At the AM05 level, SnZnS2 in P-3m1 shows a calculated band-gap energy of 0.00 eV.
According to r²SCAN, the (110) surface of Hf5Te4 in I4/m (ending in Te over Hf) has a displacement of surface tellurium atoms away from the middle of the slab of 0.02 Å.
According to r²SCAN, NaAc₂InS₅ in Cmc2₁, no. 36 has a Bader partial charge averaged over Na sites of 0.85 e, a Bader partial charge averaged over In sites of 1.33 e, a Bader partial charge averaged over Ac sites of 2.10 e and a Bader partial charge averaged over S sites of -1.27 e.
According to HSE06, rhombohedral BiFeO3 in R3c (+1.8% shear strain between [0001] and [11-20]) has a magnetization M of 0.00 μB/atom. In the lab, BiFeO3 (perovskite) shows a saturation moment per atom of 0.01 μB (in a saturating field, 5 K, weak ferromagnetism of canted antiferromagnet, epitaxial film, SQUID magnetometry).
At the HSE06 level, Nb₂IrPtSi₂ in P2₁/c, no. 14 (2 + 2 superlattice) shows an average volume per atom of 14.8 A^3/atom.
According to r²SCAN+U and HSE06, MnTa3(PO4)6 in P1 (remark: signs depend on the cell's orientation) has a piezoelectric matrix element e11 (stress-charge form) of 0.12 C/m2, a piezoelectric matrix element e12 (stress-charge form) of -0.09 C/m2, a piezoelectric matrix element e13 (stress-charge form) of -0.02 C/m2, a piezoelectric matrix element e14 (stress-charge form) of 0.18 C/m2, a piezoelectric matrix element e15 (stress-charge form) of 0.14 C/m2 and a piezoelectric matrix element e16 (stress-charge form) of 0.16 C/m2.
At the HSE06 level, SrRuZnH₆ in R3m, no. 160 (on the lattice of SrRuCdH6) shows a calculated Eg^dir of 3.628 eV.
At the r²SCAN+SOC level, Lu₂(CN₂)₃ (lutetium carbodiimide) in R3̄c, no. 167 shows an energy separation of the spin-split valence bands of 0.00 meV, a valence-band spin-splitting coefficient α of 0.00 eV Å, a spin splitting of the conduction band of 0.00 meV and a SOC-induced spin-splitting parameter α (conduction band) of 0.00 eV Å.
According to r²SCAN+SOC, Ag₂Cr₂O₇ (silver dichromate) in P1̄, no. 2 (remark: The undoped crystal's own electrons and holes change the coefficient by 10 μV/K or more up to 10¹⁸ per cm³ at 900 K, and the second set's often at heavier doping and lower temperature too. Those values hang on the gap, and on giving electrons and holes the same relaxation time. r2SCAN usually makes a gap too narrow. HSE06 gives these bands a gap of 2.42 eV) has a largest principal value of the undoped σ/τ tensor at 900 K of 0.0025 ×10¹⁸ per Ω m s, a second-largest principal value of intrinsic σ/τ at 900 K of 0.0015 ×10¹⁸ per Ω m s and a σ3/τ (undoped, 900 K) of 0.00081 ×10¹⁸ per Ω m s.
At the r²SCAN+rVV10 level, C₁₂H₁₅Cl₃ in P1̄, no. 2 shows an enthalpy of formation of -0.16 eV/atom.
At the r²SCAN+SOC level, Ag₂MgSiS₄ in I4̄, no. 82 shows a r²SCAN bandgap including SOC of 2.24 eV.
According to HSE06, ScSF in P4/nmm has a lattice parameter along the a axis of 3.535 Å, a unit cell dimension c of 6.566 Å, a D_calc of 3.886 g/cm^3, an average nearest-neighbour interatomic distance of 2.423 Å and an average distance from S to its 13 nearest neighbors of 2.887 Å.
According to PBEsol, Al₆PAs₅ in P4̄m2, no. 115 (remark: doubtful: two programs disagree under PBEsol) has a κph ∥ c at 300 K of 31.83 W/mK.
According to HSE06, a random alloy of Ca0.875Sr0.125SiO3 in P-1 has a calculated fundamental gap including spin–orbit effects of 6.52 eV and a calculated bowing parameter b of the energy gap of 0.24 eV.
According to r²SCAN, Ni₂Pt₃Cu₃ in Immm, no. 71 has a Ni-site Vzz of -4.58 ×10²¹ V/m², a nickel electric field gradient (EFG) asymmetry parameter of 0.31, a magnitude of the Ni quadrupole coupling constant of 17.9 MHz and a highest Ni NQR frequency of 9.11 MHz.
At the r²SCAN level, Y₆NiAl₂ in P6̄2m, no. 189 shows a magnetization M of 0.34 μB/atom.
At the LDA level, HfAgSiAs in P4/nmm, no. 129 (on the lattice of HfCuSiAs) shows a near-Fermi-level density of states (DOS, window half-width ≈ 0.2 eV) of 0.217 states/eV per atom.
At the r²SCAN with HSE06 band edges level, a Si-on-Al substitution (Si_Al) in Ca₂Al₂Hf₂O₉ in Pbcn, no. 60 shows a donor level (+1/0) above Ev of 5.74 eV and a donor level (+1/0) below Ec of 1.10 eV.
According to LDA (VWN), Pt4Ag in C2/m has a near-Fermi-level density of states (DOS, window half-width ≈ 0.4 eV) of 1.209 states/eV per atom.
At the r²SCAN+SOC level, the (001) face of Hf₂ZrCN₂ in Immm, no. 71 (9.7 Å film) shows a work function of 2.89 eV.
According to r²SCAN, Ba₂CuN₂ in I4/mmm, no. 139 has a volume dependence of the magnetic moment, ∂ln m/∂ln V of 0.07 and an incompressibility K of 63.0 GPa.
At the PBEsol level, a (001) thin film of Sr₂SbBr (about 10 Å thick ({100} on the underlying cubic axes), with P for the outermost Sb) shows an ionization potential (IP) of 3.46 eV.
According to HSE06, NaAg7Cl12 in Im-3 has a maximum magnitude of the atomic-sphere moment μ(Ag) of 0.38 Bohr magnetons and a maximum magnitude of the atomic-sphere moment μ(Cl) of 0.18 Bohr magnetons.
According to SCAN+rVV10, In₃AlP₃As in Amm2, no. 38 (-2.4% biaxial strain in the (010) plane) has a calculated band-gap energy of 1.34 eV.
According to r²SCAN, V3Mo4 in R-3 has a reflectance at a wavelength of 450 nm of 56 %, a reflectance at a wavelength of 550 nm of 60 %, a reflectance at a wavelength of 633 nm of 60 % and a reflectance at a wavelength of 650 nm of 60 %.
According to r²SCAN+rVV10, RbInAs in C2/m has an energy above the convex hull of 0.0 meV atom⁻¹, a cohesive energy Ec of 2.74 eV/atom and a D_calc of 4.68 g/cm^3.
At the PBEsol level, Hf₂TiSb in P4/mmm, no. 123 shows a near-Fermi-level density of states (DOS, window half-width ≈ 0.2 eV) of 1.320 states/eV per atom, a Fermi-surface average of vF of 2.162 10⁵ m/s, a spin polarization near the Fermi level of -4.38 %, a G_Hill of 56.97 GPa, a Hill-averaged Young's modulus of 147.8 GPa and an elastic stiffness constant C11 of 164.7 GPa.
At the r²SCAN+rVV10 level, NaLiCaBr₄ in Imma, no. 74 shows an average volume per atom of 28.4 A^3/atom.
At the r²SCAN level, Pt₅B₂ in C2/c, no. 15 shows a resistivity–mean free path product of 12.1 10⁻¹⁶ Ω m², a best-axis ρλ product of 10.7 10⁻¹⁶ Ω m², a resistivity × electron MFP, worst axis of 13.5 10⁻¹⁶ Ω m² and a charge-current spin polarization Pj (majority spin positive) of 0.00 %.
According to r²SCAN with HSE06 band edges, C on N's site in ScAl3N4 in Cm (site 2a at 0.3 0 0.29, in the growth that favours it most) has an E_f(q = +3, EF = E_VBM) of -0.74 eV, an E_f(q = +2, EF = E_VBM) of 0.34 eV, an E_f(q = +1, EF = E_VBM) of 0.79 eV, an E_f(q = 0, EF = E_VBM) of 1.77 eV and an E_f(q = -1, EF = E_VBM) of 3.56 eV.
According to HSE06, CrTiBr6 in P-31c has a calculated band-gap energy of 2.09 eV.
According to r²SCAN, HfTaCo₂Ir₂Zn₂ in P4̄m2, no. 115 has a volume dependence of the magnetic moment, ∂ln m/∂ln V of 1.65 and an incompressibility K of 205 GPa.